Ca₂MnNi₄Ge₃ (calcium manganese nickel germanide) [P-4m2, No. 115] / r²SCAN / net magnetic moment: 0.00 μB per formula unit
NaLiPaTe₃ (sodium lithium protactinium telluride) [Cmcm, No. 63] / r2SCAN+rVV10 / total spin moment per formula unit: 0.00 μB